According to r2SCAN+U, cubic YMo3O6 (space group No. 206) has a total magnetic moment per atom of 0.00 μ_B/atom.

According to r²SCAN, triclinic AgGaSiO5 (space group No. 1) has a total magnetic moment per atom of 0.00 μ_B/atom.

At the r²SCAN level, trigonal Gd4O5 (space group No. 164) (remark: the magnetic order is undecided) shows a total magnetic moment per atom of 0.00 μ_B/atom.

According to r²SCAN, cubic CoNiIrGa (space group No. 216) has a total magnetic moment per atom of 0.67 μ_B/atom.

At the HSE06+D3 level, orthorhombic TaW2ReS8 (space group No. 38) shows a total magnetic moment per atom of 0.00 μ_B/atom.

According to PBEsol, orthorhombic MnFe2Al3 (space group No. 65) (at 4 GPa) has a total magnetic moment per atom of 0.52 μ_B/atom.

According to r²SCAN, triclinic FeNb5O14 (space group No. 2) has a total magnetic moment per atom of 0.00 μ_B/atom.

At the r2SCAN+rVV10 level, K3NpTi2Te6 (space group C2/m) shows a total magnetic moment per atom of 0.50 μ_B/atom.

According to r²SCAN, triclinic MnGe2O5 (space group No. 2) (on the lattice of HgGe2O5) has a total magnetic moment per atom of 0.62 μ_B/atom.

According to r2SCAN+U+rVV10, monoclinic InCrF3 (space group No. 12) has a total magnetic moment per atom of 0.00 μ_B/atom.

According to r²SCAN, cubic Yb6Cu16Al7 (space group No. 225) has a total magnetic moment per atom of 0.01 μ_B/atom.

At the r2SCAN+U+rVV10 level, rhombohedral TlPbCo2Br8 (space group No. 148) shows a total magnetic moment per atom of 0.52 μ_B/atom.